Tm2Co3Si5 (space group C2/c) by r²SCAN → shortest Co–Si distance 2.23 Å, shortest Tm–Si distance 2.82 Å
zinkosite (ZnSO4), positive charge carriers (holes) by r²SCAN+SOC → S at carrier concentration 1e+18 cm⁻³ and T = 600 K 774 μV K⁻¹, S at carrier concentration 1e+19 cm⁻³ and T = 600 K 576 μV K⁻¹, S at carrier concentration 1e+20 cm⁻³ and T = 600 K 377 μV K⁻¹, S at carrier concentration 1e+21 cm⁻³ and T = 600 K 182 μV K⁻¹
Na3SbO3 (space group I-43m), (310) surface, ending in Na (out of NaO) over O (out of NaO), Sb, Na (out of NaSb), half a plane of Na2O2, O, Na (out of NaO), Na (out of NaO), O (out of NaO), O (out of NaO) and O, from the bulk band edges by HSE06 → surface electron affinity (EA) 0.62 eV
MnAu5Zn4 (space group P4/mmm) by r²SCAN → μ_0M 0.32 T, spin polarization ratio at the Fermi level -12 %